DFT results

Q: What does r²SCAN give for IrAg₂Zn₅ (I4/mmm)?
A: The plasma frequency is 6.17 eV, the rms Fermi velocity is 9.08 ×10⁵ m/s, the resistivity times mean free path is 12.2 ×10⁻¹⁶ Ω m², the lowest plasma frequency is 4.65 eV, the highest plasma frequency is 6.81 eV and the resistivity times mean free path along best axis is 10.1 ×10⁻¹⁶ Ω m².

Task: estimate the r²SCAN result for MnIrGe (P-62m).
Answer: bulk modulus 166 GPa

Q: What does r2SCAN+rVV10 give for K₃Tl₂S₄ (C2/c)?
A: The nearest neighbours (Tl–S) is 2.60 Å and the nearest neighbours (K–S) is 3.14 Å.

Task: estimate the SevenNet-l3i5 (machine-learned potential) result for W₄CuAl₃ (P3m1).
Answer: lowest optical phonon at the zone centre (negative if imaginary) -52.82 cm⁻¹